We ran r2SCAN meta-GGA on PaC (Fm-3m) and found that its ΔEf is -0.6 eV atom⁻¹.
When Y2Au2Sn (P42/mnm) is calculated with r2SCAN meta-GGA, the K0 is 85 GPa.
We ran DFT (PBEsol) on Sr5Mg3Ge4 (P-43m) and found that its ΔEf is -0.4 eV atom⁻¹.
When Ca2MnZn3Ge4 (P-4m2) is calculated with r2SCAN meta-GGA, the mean Bader effective charge QB of Ca is 1.42 e, the mean Bader effective charge QB of Mn is 0.55 e, the mean Bader effective charge QB of Zn is 0.01 e and the mean Bader effective charge QB of Ge is -0.86 e.
We ran r²SCAN+rVV10 on Dy3InSe2 (P-3m1) and found that its K0 is 77 GPa.
We ran r²SCAN+rVV10 on CmTe2 (P4/nmm) and found that its ΔEf is -1.3 eV atom⁻¹.
When Sr4AgZn3 (Pmm2) is calculated with r2SCAN meta-GGA, the interband ε2 at 0.5 eV is 68, the interband ε2 at 0.75 eV is 44, the interband ε2 at 1 eV is 28, the interband ε2 at 1.25 eV is 18, the interband ε2 at 1.5 eV is 12 and the interband ε2 at 2 eV is 6.8.
When Pd2CuZn3Al3 (P-62m) is calculated with r2SCAN meta-GGA, the number of electrons in occupied 3p states per Al atom is 2.7 and the mean energy of the filled aluminum 3p states measured from the Fermi level is -4.06 eV.
When Na3Hg2F8 (C2/m) is calculated with r2SCAN meta-GGA, the magnetization is 0.063 T and the degree of spin polarisation at the Fermi energy is -100 %.
When CaCePt2As2 (P-3m1) is calculated with r2SCAN meta-GGA, the total magnetic moment per atom is 0.1 Bohr magnetons per atom.
We ran r2SCAN meta-GGA on NbPd2 (Immm) and found that its percent change in lattice parameter a per 1% change in volume is 0.43, its percent change in lattice parameter b per 1% change in volume is 0.22 and its axial strain εc (%) at a volume strain of 1% is 0.35.
When La2MnFeO6 (P-1) is calculated with r²SCAN+U, the minimum Mn–O interatomic distance is 1.91 angstrom, the minimum Fe–O interatomic distance is 2.02 angstrom and the minimum La–O interatomic distance is 2.41 angstrom.
When FeGe (I4/mmm) is calculated with r2SCAN meta-GGA, the total magnetic moment per atom is 1.2 Bohr magnetons per atom. Experimentally, FeGe (B20, P213) has a saturation moment per atom of 0.5 μB (bulk, field-saturated helimagnet).
We ran SG4 on Ru2PtNi (Pmmm) (remark: without LO-TO splitting) and found that its highest optical phonon frequency at Γ is 240 cm^-1.
We ran r²SCAN+rVV10 with HSE06 band edges on cubic ZnGa2O4(100)/orthorhombic Ba2In2O5(100) and found that its valence band lineup (ZnGa2O4 measured from Ba2In2O5) is 0.11 eV and its conduction band lineup (ZnGa2O4 measured from Ba2In2O5) is 2.35 eV.
When BaAs2O6 (C2/c) (at 600 K) is calculated with r2SCAN meta-GGA, the wavenumber below which vibrational modes carry 50% of the heat current is 64 cm^-1 and the wavenumber below which vibrational modes carry 90% of the heat current is 357 cm^-1.
When BaCuAs2 (Fmm2) is calculated with r2SCAN meta-GGA, the R at λ = 450 nm is 33 %, the R at λ = 550 nm is 33 %, the R at λ = 633 nm is 38 % and the R at λ = 650 nm is 38 %.
We ran r²SCAN with HSE06 band edges on a native silicon interstitial in 21R-carborundum (in the growth environment that most promotes this defect) (remark: further charges may be stable) and found that its formation energy E_f of the defect with charge +4 for a Fermi level at the top of the valence band is 2.45 eV, its formation energy E_f of the defect with charge +3 for a Fermi level at the top of the valence band is 3.94 eV, its formation energy E_f of the defect with charge +2 for a Fermi level at the top of the valence band is 4.92 eV, its formation energy E_f of the defect with charge +1 for a Fermi level at the top of the valence band is 7.35 eV and its formation energy E_f of the defect with charge 0 for a Fermi level at the top of the valence band is 9.75 eV.
We ran DFT (PBEsol) on aluminium arsenate (Cmmm) and found that its wavenumber of the lowest-lying optical phonon at the Brillouin zone centre (negative if imaginary) is 165.8 cm^-1, its one-third of the trace of the high-frequency dielectric tensor is 4.105, its lattice thermal conductivity at 300 K, averaged over x, y and z is 47.91 W/m-K, its isotropic average of the lattice thermal conductivity tensor at 300 K in the absence of isotopic disorder is 48.01 W/m-K and its long-wavelength refractive index n∞ averaged over polarisation directions is 2.026. Experimentally, AlAsO4 (trigonal, P3121) has a refractive index of 1.596 (at 589.6 nm).
When n-type conduction in ZnSiP (C2/m) is calculated with HSE06 with spin–orbit coupling, the maximum PF/τ at 300 K with a Seebeck coefficient of at least 100 μV/K in magnitude is 4.3 ×10¹⁰ W/(m K² s) and the maximum PF/τ at 600 K with a Seebeck coefficient of at least 100 μV/K in magnitude is 48 ×10¹⁰ W/(m K² s).
When AgZn6Ga5 (Pmmm) is calculated with r2SCAN meta-GGA, the minimum Ga–Ga interatomic distance is 2.45 angstrom, the minimum Zn–Zn interatomic distance is 2.46 angstrom, the minimum Ag–Zn interatomic distance is 2.72 angstrom and the minimum Zn–Ga interatomic distance is 2.72 angstrom.
We ran r²SCAN-L on CdI2-type SiS2 (P-3m1) (at 4 GPa) and found that its directionally averaged hole effective mass (harmonic mean) is 0.583 mₑ.
When Ba2BiPtO6 (Fm-3m) is calculated with r2SCAN meta-GGA, the bare plasma frequency ωpl is 3.26 eV, the root mean square (RMS) electron velocity on the Fermi surface is 3.44 ×10⁵ m/s, the ρ0λ product is 20.5 ×10⁻¹⁶ Ω m² and the spin polarisation of the current is -10 %.
We ran r²SCAN+rVV10 on amorphous 34.2Al2O3-65.8TiO2 (mol%) (remark: a learned potential made the glass) and found that its mass per unit volume is 3.582 g/cc, its modulus of elasticity is 144.758 GPa, its mean cation coordination number is 5.127, its average bond distance is 1.883 angstrom and its per-atom formation energy is -3.247 eV atom⁻¹.